{"formula": "tetragonal tin disulfide(110) surface", "sg": "No. 122", "case": "film 6.1 angstroms in thickness", "xc": "GW (G0W0 from PBEsol)", "calculated minimum direct band gap [eV]": 2.840, "measured": "bulk SnS2 (CdI2 type (C6), P-3m1): smallest direct gap = 2.88 eV (direct transition, optical absorption)"}
{"formula": "monoclinic C14H18I2N2P2", "sg": "No. 4", "xc": "r²SCAN+rVV10", "energy above the convex hull [meV/atom]": 170, "cohesive energy Ec [eV atom⁻¹]": 4.54, "density [g cm⁻³]": 2.06, "ΔEf with SOC [eV atom⁻¹]": -0.072}
{"formula": "rhombohedral La2ZnNiO6", "sg": "No. 148", "xc": "r²SCAN+U", "vibrational Helmholtz free energy at 50 K [meV/atom]": 59, "vibrational Helmholtz free energy at 100 K [meV/atom]": 57, "vibrational Helmholtz free energy at 200 K [meV/atom]": 46, "vibrational Helmholtz free energy at 298 K [meV/atom]": 28, "vibrational Helmholtz free energy at 600 K [meV/atom]": -66, "vibrational Helmholtz free energy at 1000 K [meV/atom]": -247}
{"formula": "NaSrBi", "case": "(10-10) slab, film thickness ~7 Å, plane indexed on the ordered lattice, Ca replacing the outermost Sr atoms", "xc": "DFT-LDA", "E_vac − E_CBM [eV]": 3.48}
{"formula": "cubic LaAuSn", "sg": "No. 216", "xc": "r²SCAN", "energy above the convex hull [meV/atom]": 0.0, "cohesive energy Ec [eV atom⁻¹]": 4.49, "density [g cm⁻³]": 8.93, "ΔEf with SOC [eV atom⁻¹]": -0.971}
{"formula": "rhombohedral Nb2V3Fe", "sg": "No. 166", "case": "under biaxial strain of -1.5% in the (0001) plane", "xc": "r²SCAN", "density of states N(E) averaged over approximately EF ± 0.2 eV [states/eV per atom]": 0.863, "strain energy per atom [meV/atom]": 5.848, "avg. in-plane stress (+ = tension) [GPa]": -4.210}
{"formula": "KBaHgSeSF", "sg": "Pmmn", "case": "(001) surface", "xc": "r²SCAN+rVV10", "VBM depth below vacuum [eV]": 2.60}
{"formula": "monoclinic Co2MnSe6", "sg": "No. 12", "xc": "r²SCAN+rVV10", "magnetization M [μ_B/atom]": 0.00}
{"formula": "orthorhombic LaOS", "sg": "No. 64", "xc": "r²SCAN", "C11 [GPa]": 141, "C12 [GPa]": 57.5, "C13 [GPa]": 57.4, "C22 [GPa]": 169, "C23 [GPa]": 66.6, "C33 [GPa]": 170}
{"formula": "monoclinic Li3Ag3CuF8", "sg": "No. 12", "xc": "r²SCAN+U", "magnetisation μ0M [T]": 0.066}
{"formula": "InAl2As3", "sg": "Cc", "case": "Si on Al's site, site 4a at 0.0 0.42 1", "xc": "DD-RSH-CAM", "remark": "further charges may be stable", "(+1/-1) transition level above the valence band [eV]": 2.16, "(+1/-1) transition level below the conduction band [eV]": 0.01}
{"formula": "orthorhombic ordered Mg1.5Zn4.5Ag", "sg": "No. 71", "xc": "r²SCAN", "width of the hyperbolic region [eV]": 0.00, "absorptive part ε2 of the interband dielectric function averaged from 800 to 2500 nm": 62}
{"formula": "Nb2Cu2GeSi", "sg": "P4mm", "xc": "r²SCAN", "number of 4d electrons per niobium atom in filled states": 4.4, "barycentre of the filled part of the Nb 4d band referenced to the Fermi energy [eV]": -2.64, "number of 3d electrons per copper atom in filled states": 9.7, "barycentre of the filled part of the Cu 3d band referenced to the Fermi energy [eV]": -4.01, "number of 4s electrons per germanium atom in filled states": 1.3, "barycentre of the filled part of the Ge 4s band referenced to the Fermi energy [eV]": -10.02}
{"formula": "tetragonal Ba3Sc2O5Te", "sg": "No. 123", "case": "T = 600 K", "xc": "r²SCAN", "a-axis lattice thermal conductivity of a single 100 nm grain [W/m-K]": 2.1, "κL along b in a single 100 nm grain [W/m-K]": 2.1, "c-axis lattice thermal conductivity of a single 100 nm grain [W/m-K]": 0.89}
{"formula": "trigonal CaSnTeO6", "sg": "No. 149", "xc": "GGA-PBEsol", "mean atomic volume [Å³/atom]": 13.4}
{"formula": "orthorhombic chromium nitride", "sg": "No. 63", "xc": "r²SCAN", "electron effective mass along c [m_0]": 0.42, "a-axis electron effective mass [m_0]": 7.6, "electron effective mass along b [m_0]": 8.8}
{"formula": "hexagonal LaRh", "sg": "No. 194", "xc": "r²SCAN", "electrical resistivity of a square nanowire 8 nm wide at 300 K (r2SCAN) [micro-ohm cm]": 56.2}
{"formula": "orthorhombic OsCo5Ga6", "sg": "No. 71", "xc": "DFT-LDA", "remark": "doubtful: it includes the strain energy of another functional's geometry", "formation energy per atom [eV atom⁻¹]": -0.27}
{"formula": "monoclinic BaP3", "sg": "No. 12", "case": "C_P, Wyckoff site 4i, x = 0.41, y = 0, z = 0.02", "xc": "r²SCAN+rVV10 with HSE06 band edges", "PL FWHM (300 K, hole capture, initial charge -1) [eV]": 0.32}
{"formula": "Sr3GeO5", "sg": "P-43m", "xc": "r²SCAN", "C11 [GPa]": 117, "C12 [GPa]": 76.6, "C44 [GPa]": 48.3}
{"formula": "triclinic C16H15AgN4O3S", "sg": "No. 2", "xc": "r²SCAN+rVV10", "energy offset between the first and second valence bands [eV]": 0.03}
{"formula": "monoclinic ZnGe2Br6", "sg": "No. 15", "xc": "r²SCAN+rVV10", "average Bader charge of Zn [e]": 1.04, "average Bader charge of Ge [e]": 1.00, "average Bader charge of Br [e]": -0.50}
{"formula": "orthorhombic TiV3Ru4", "sg": "No. 47", "xc": "r²SCAN", "DOS at EF [per eV per atom]": 0.93}
{"formula": "orthorhombic LaMn2GeN", "sg": "No. 63", "xc": "r²SCAN+DMFT at 600 K with a fixed double counting", "percentage of magnetic-ion-derived states at the poorer edge of the DMFT gap Eg, reported as 0 if Eg is zero or set by a wide band [%]": 0.00}
{"formula": "rhombohedral NaSr3BiO6", "sg": "No. 167", "case": "p-type transport", "xc": "r²SCAN with spin–orbit coupling", "Seebeck coefficient at 300 K and a carrier concentration of 1e+18 cm⁻³ [uV/K]": 722, "Seebeck coefficient at 300 K and a carrier concentration of 1e+19 cm⁻³ [uV/K]": 523, "Seebeck coefficient at 300 K and a carrier concentration of 1e+20 cm⁻³ [uV/K]": 327, "Seebeck coefficient at 300 K and a carrier concentration of 1e+21 cm⁻³ [uV/K]": 146}
{"formula": "tetragonal ScPd7Si2", "sg": "No. 139", "xc": "r²SCAN", "volume-specific absorption cross-section σ_abs/V of a small sphere in H₂O (400–700 nm) [μm²/μm³]": 14, "volume-specific absorption cross-section σ_abs/V of a small sphere in H₂O (700–1350 nm) [μm²/μm³]": 5.6}
{"formula": "monoclinic ordered GeSe0.25S0.75", "sg": "No. 6", "xc": "HSE06 with spin–orbit coupling", "Seebeck coefficient S (undoped, DOS scattering, 600 K) [uV/K]": -474, "Seebeck coefficient S (undoped, DOS scattering, 900 K) [uV/K]": -389}
{"formula": "orthorhombic Ti5Ir6Zn", "sg": "No. 71", "xc": "r²SCAN", "average Bader charge of Ti [e]": 1.57, "average Bader charge of Ir [e]": -1.38, "average Bader charge of Zn [e]": 0.44}
{"formula": "trigonal ordered Mg0.5Hg0.5S", "sg": "No. 156", "case": "S_Hg, optimal growth conditions for forming the defect", "xc": "r²SCAN with HSE06 band edges", "remark": "further charges may be stable", "E_form (EF at midgap) [eV]": 1.79}
{"formula": "orthorhombic cesium tetrafluoroaurate", "sg": "No. 71", "xc": "r²SCAN", "F rms displacement from equilibrium along a, ⟨u_a²⟩^(1/2), at 298 K [angstrom]": 0.203, "square root of the b-axis mean-square displacement of F at 298 K [angstrom]": 0.201, "root mean square atomic displacement (F, ∥ c, 298 K) [angstrom]": 0.171}
{"formula": "trigonal Ti3Co2Ni", "sg": "No. 164", "xc": "r²SCAN", "average Bader volume of Ti [Å³]": 10.0, "average Bader volume of Co [Å³]": 16.9, "average Bader volume of Ni [Å³]": 16.6}
{"formula": "Na2MnGeCl6", "sg": "R3", "xc": "r²SCAN+U shifted to the HSE06 gap", "direct absorption onset at α = 1 μm⁻¹ [eV]": 4.40, "calculated onset–gap separation (E_onset − E_gap) [eV]": 0.14, "direct absorption onset at α = 10 μm⁻¹ [eV]": 4.60, "direct absorption coefficient at 589 nm [per μm]": 0.00, "ideal solar conversion efficiency of a 0.5 micron thick PV cell without phonon-assisted absorption [%]": 0.0}